DFT results

barium tantalum oxide (BaTa2O6) (space group No. 51) by DFT-r2SCAN -> quadrupole coupling size (Ta) 1341 MHz, highest NQR line (Ta) 283 MHz
RbLaSi(CN2)4 (space group I-4) by DFT-r2SCAN -> quadrupole coupling size (La) 24.1 MHz, highest NQR line (La) 5.17 MHz, field gradient Vzz (Si) 0.29 ×10²¹ V/m², field gradient's asymmetry (Si) 0.00, field gradient Vzz (C) -3.62 ×10²¹ V/m², field gradient's asymmetry (C) 0.11
KZnSbTe3 (space group P21/m) by r2SCAN+rVV10 -> quadrupole coupling size (Zn) 3.27 MHz, highest NQR line (Zn) 0.967 MHz, field gradient Vzz (Sb) -5.60 ×10²¹ V/m², field gradient's asymmetry (Sb) 0.27, quadrupole coupling size (Sb) 73.5 MHz, highest NQR line (Sb) 21.7 MHz
SrNiOS (space group No. 129) by DFT-r2SCAN -> quadrupole coupling size (Ni) 20.3 MHz, highest NQR line (Ni) 10.2 MHz, field gradient Vzz (O) -2.05 ×10²¹ V/m², field gradient's asymmetry (O) 0.30, quadrupole coupling size (O) 1.27 MHz, highest NQR line (O) 0.375 MHz
Ti4SnC2S (space group No. 187) by DFT-r2SCAN -> quadrupole coupling size (S) 3.70 MHz, highest NQR line (S) 1.85 MHz
Sc2TaRu3 (space group Cmmm) by DFT-r2SCAN -> quadrupole coupling size (Ta) 516 MHz, highest NQR line (Ta) 109 MHz
La5CoZn2 intermetallic (space group No. 55) by DFT-r2SCAN -> quadrupole coupling size (Zn) 11.1 MHz, highest NQR line (Zn) 3.33 MHz
BaGaSnH (space group P3m1) by DFT-r2SCAN -> quadrupole coupling size (H) 0.031 MHz, highest NQR line (H) 0.024 MHz
BaPdGaAl intermetallic (space group No. 160) by DFT-r2SCAN -> quadrupole coupling size (Pd) 88.0 MHz, highest NQR line (Pd) 26.4 MHz, field gradient Vzz (Ga) 6.92 ×10²¹ V/m², field gradient's asymmetry (Ga) 0.00, quadrupole coupling size (Ga) 28.6 MHz, highest NQR line (Ga) 14.3 MHz
Sc5ZrIn3 intermetallic (space group No. 193) by DFT-r2SCAN -> quadrupole coupling size (In) 69.3 MHz, highest NQR line (In) 11.3 MHz
BaScMgSn2 intermetallic (space group No. 119) by DFT-r2SCAN -> quadrupole coupling size (Sc) 4.99 MHz, highest NQR line (Sc) 1.07 MHz, field gradient Vzz (Mg) 0.68 ×10²¹ V/m², field gradient's asymmetry (Mg) 0.00, quadrupole coupling size (Mg) 3.27 MHz, highest NQR line (Mg) 0.982 MHz
calcium nickel aluminum silicide (Ca3NiAl3Si2) (space group No. 189) by DFT-r2SCAN -> quadrupole coupling size (Ni) 12.9 MHz, highest NQR line (Ni) 6.47 MHz, field gradient Vzz (Al) -1.57 ×10²¹ V/m², field gradient's asymmetry (Al) 0.23, quadrupole coupling size (Al) 5.57 MHz, highest NQR line (Al) 1.65 MHz